Calculated properties

Formula & experimental value & Method & Remark & Result \\
\hline
AlSb/GaSb on InAs(110) & the interface of GaSb with AlSb: conduction band offset 0.51 eV (in size, (100) face, AlSb on GaSb(100), photoemission), valence band offset 0.4 eV (in size, superlattice, photoemission) & HSE06 + spin-orbit coupling & - & conduction band offset Ec(second layer) − Ec(first layer) -0.319 eV; valence band offset Ev(first layer) − Ev(second layer) -0.424 eV; calculated band gap of the first layer 1.362 eV; calculated band gap of the second layer 0.619 eV \\
KNbO3/K0.5Ag0.5NbO3 on SrTiO3(001) & - & a dielectric-dependent hybrid + spin-orbit coupling & this method failed a lab check: barrier for electrons & conduction band offset Ec(second layer) − Ec(first layer) 0.120 eV \\
junction between Ga₀.₁₂₅In₀.₈₇₅As and InP₀.₃₇₅As₀.₆₂₅, pseudomorphic on InAs(001) & - & HSE06 + spin-orbit coupling & - & conduction band offset Ec(second layer) − Ec(first layer) 0.178 eV; valence band offset Ev(first layer) − Ev(second layer) 0.124 eV; calculated band gap of the first layer 0.256 eV; calculated band gap of the second layer 0.558 eV \\
junction between ZnTe and Mg₀.₆₂₅Cd₀.₃₇₅Se, pseudomorphic on ZnTe(001) & - & HSE06 + spin-orbit coupling & - & conduction band offset Ec(second layer) − Ec(first layer) -0.766 eV; valence band offset Ev(first layer) − Ev(second layer) 1.287 eV; calculated band gap of the first layer 1.989 eV; calculated band gap of the second layer 2.510 eV \\
junction between SrGe₀.₇₅Zr₀.₂₅O₃ and Pb₀.₅Sr₀.₅TiO₃, pseudomorphic on SrTiO₃(001) & - & a dielectric-dependent hybrid + spin-orbit coupling & this method failed a lab check: barrier for electrons & conduction band offset Ec(second layer) − Ec(first layer) -1.023 eV \\
junction between GaP₀.₁₂₅As₀.₈₇₅ and AlP₀.₇₅As₀.₂₅, pseudomorphic on GaAs(001) & - & HSE06 + spin-orbit coupling & - & conduction band offset Ec(second layer) − Ec(first layer) -0.314 eV; valence band offset Ev(first layer) − Ev(second layer) 0.783 eV; calculated band gap of the first layer 1.401 eV; calculated band gap of the second layer 1.870 eV \\
junction between AlAs and AlP₀.₅₆₂₅As₀.₄₃₇₅, pseudomorphic on GaAs(001) & - & HSE06 + spin-orbit coupling & - & conduction band offset Ec(second layer) − Ec(first layer) -0.263 eV; valence band offset Ev(first layer) − Ev(second layer) 0.193 eV; calculated band gap of the first layer 1.971 eV; calculated band gap of the second layer 1.902 eV \\
junction between Ga₀.₅Al₀.₅As and Al₀.₉₃₇₅In₀.₀₆₂₅P, pseudomorphic on GaAs(001) & - & HSE06 + spin-orbit coupling & - & conduction band offset Ec(second layer) − Ec(first layer) -0.640 eV; valence band offset Ev(first layer) − Ev(second layer) 0.603 eV; calculated band gap of the first layer 1.956 eV; calculated band gap of the second layer 1.919 eV \\
junction between Cd₀.₄₃₇₅Zn₀.₅₆₂₅Se and Zn₀.₆₂₅Cd₀.₃₁₂₅Mg₀.₀₆₂₅Se, pseudomorphic on Zn₀.₆₂₅Cd₀.₃₇₅Se(001) & - & HSE06 + spin-orbit coupling & - & conduction band offset Ec(second layer) − Ec(first layer) 0.118 eV; valence band offset Ev(first layer) − Ev(second layer) 0.0602 eV; calculated band gap of the first layer 1.80 eV; calculated band gap of the second layer 1.98 eV \\